{"formula": "BaCaFeO6Sr", "sg": "I-4", "xc": "vdW-DF", "remark": "another spin order may be lower", "total magnetic moment per formula unit [μB]": 4.00}
{"formula": "As2InTe4", "sg": "R-3m", "xc": "r²SCAN+rVV10", "magnetic moment per formula unit [μB]": 0.00}
{"formula": "Bi3Cl4GdO4", "sg": "Pmm2", "xc": "r²SCAN+D3", "magnetic moment per formula unit [μB]": 0.00}
{"formula": "Nb3O12RbTe2", "sg": "Pbcm", "xc": "r²SCANh", "total spin moment [μB/formula unit]": 0.00}
{"formula": "F6TiZr", "sg": "Fm-3m", "xc": "hybrid DFT (HSE06)", "net moment [μB per formula unit]": 0.00}
{"formula": "Ba2PtAuBi6", "sg": "Fm-3m", "xc": "r²SCAN+rVV10", "net moment [μB per formula unit]": 0.00}
{"formula": "F6NbTl", "sg": "R-3", "xc": "DFT (r2SCAN)", "total spin moment per formula unit [μB]": 0.00}
{"formula": "Ca2PdSb", "sg": "P21/m", "xc": "r²SCAN+rVV10", "magnetic moment per formula unit [μB]": 0.37}